Calculated properties

formula	space group	method	remark	result
CuGaC2O6	R-3, #148	MACE-MPA-0 (machine-learned potential)	-	cell volume V (hexagonal axes, Z = 3) 302.4 Å³
elpasolite caesium silver antimony chloride	-	r²SCAN	-	cell volume V (40 atoms) 1223 Å³
Tm2S3	Pnma	r²SCAN+rVV10	-	cell volume V (Z = 4) 406.8 Å³
Mg2HgBN3	P63/mmc, #194	r²SCAN	-	cell volume V 198.4 Å³; number of atoms in the cell 14
AgCuAl3	I4mm	SevenNet-0 (machine-learned potential)	-	cell volume V (Z = 2) 153.8 Å³
SiO2	Fd-3m	GGA-PBEsol	-	cell volume V 417.5 Å³; number of atoms in the cell 24
MgY2Al	Fm-3m, #225	HSE	-	cell volume V 398.2 Å³; number of atoms in the cell 16; volume per atom 24.88 Å³
Au2SnBi	Pmmn	r²SCAN	-	cell volume V 194.7 Å³; number of atoms in the cell 8; volume per atom 24.34 Å³
Janus SnSSe	P3m1, #156	PBE+D3(BJ)	-	cell volume V (Z = 1) 72.10 Å³
Mg2Pd	I4/mcm, #140	r²SCAN	-	cell volume V (12 atoms) 226.6 Å³; volume per atom 18.88 Å³
K3CePa2Te6	C2/m	r²SCAN+rVV10	-	cell volume V 874.3 Å³; number of formula units Z 2; volume per atom 36.43 Å³
BaLaFeO4	I4mm, #107	GGA-PBEsol	doubtful	cell volume V 194.1 Å³; number of atoms in the cell 14; volume per atom 13.86 Å³
Zr3I5Cl	C2/m, #12	r²SCAN+rVV10	-	cell volume V 1101 Å³; number of formula units Z 4; volume per atom 30.57 Å³
HfO2	P42/nmc	GGA-PBEsol	-	cell volume V 65.42 Å³; number of atoms in the cell 6
Na2AuCuO4	Amm2	LDA+U	-	cell volume V 210.9 Å³; number of formula units Z 2
Ti2Au2C	R-3m	GGA-PBEsol	-	cell volume V (hexagonal axes) 214.2 Å³; number of atoms in the cell 15
ZnMn2O4	I41/amd	r²SCAN+U	-	cell volume V 303.2 Å³; number of formula units Z 4
ordered Hg0.75Zn0.25S	I-42m, #121	GAM	-	cell volume V (16 atoms) 416.5 Å³; volume per atom 26.03 Å³
Tl(IO3)(SeO4)	P21	r²SCAN+rVV10	-	cell volume V 295.8 Å³; number of atoms in the cell 20
Ca2Ir2Ag	Immm, #71	GGA-PBEsol	-	cell volume V 208.3 Å³; number of formula units Z 2
Tl2HgSe2	Pbam, #55	r²SCAN	-	cell volume V (Z = 2) 314.5 Å³
Mo2NiRh	Cmmm	HISS	-	cell volume V (8 atoms) 107.5 Å³
Rh	Fm-3m	r²SCAN	-	cell volume V (4 atoms) 55.05 Å³
KLaS2	R-3m	PBEsol+D3	-	cell volume V (hexagonal axes) 335.6 Å³; number of atoms in the cell 12